First-principles data

| Formula | Space group | Case | Functional | Surface electron affinity [eV] |
|---|---|---|---|---|
| VTi₂Sr₃O₉(110) slab | C2/m, no. 12 | top layer half a plane of O, then SrTiO, from the bulk band edges | r²SCAN+U | 4.69 |
| Tl₃B₃S₁₀(011) slab | P1̄, no. 2 | top layer Tl, then Tl and TlS₂, from the bulk band edges | HSE | 2.72 |
| monoclinic copper germanium sulphide(111̄) slab | - | top layer 2 S, then 2 Cu, from the bulk band edges | HSE | 4.31 |
| Mg₆SSe₅(010) slab | C2/m, no. 12 | 5.7 Å film | GGA-PBEsol | 4.41 |